- MnInTeO₆ [No. 7]: r2SCAN+U magnetic moment per atom 0.00 Bohr magnetons per atom